First-principles data

When NaHfAsSe (R3m) is calculated with DFT (r2SCAN), the distance to the convex hull is 33 meV/atom, the cohesive energy per atom is 4.44 eV/atom, the D_calc is 6.35 g/cm3 and the SOC-corrected formation energy is -1.226 eV/atom.
We ran DFT-PBEsol on the (11-20) surface of Al2B2P3As (P3m1) (5.3 Å film) and found that its surface ionization energy is 5.02 eV.